First-principles data

PBEsol gives the tantalum niobium titanium nitride TaNb₃TiN₅ (space group P3m1) a minimum optical phonon frequency ω_min at the Γ point (imaginary modes negative) of 93.16 cm^-1, a ρph(300 K) in the ab plane of 28.72 μΩ cm, a c-axis resistivity due to electron-phonon scattering at 300 K of 79.53 μΩ cm, an e-ph coupling constant of 0.239 and a conduction-electron mean free path at 300 K of 8.895 nm.